Within r2SCAN+rVV10, Ca4Bi2N (I4/mmm, tetragonal) is found to have a unscreened plasma energy of free electrons of 2.49 eV, a least unscreened plasma energy over polarisations of 2.19 eV, a lowest plasmon of 1.58 eV, a width of clear window above plasmon of 0.00 eV, a sunlight absorbed by an opaque piece of 68 % and a daylight through a 10 nm film of 88 %. Within r²SCAN, Y3RhPt2Zn2In (Amm2, orthorhombic) is found to have a unscreened plasma energy of free electrons of 3.55 eV, a least unscreened plasma energy over polarisations of 2.92 eV, a lowest plasmon of 13.49 eV, a plasmonic quality −ε1/ε2 at 633 nm of 0.31, a sunlight absorbed by an opaque piece of 40 % and a daylight through a 10 nm film of 36 %.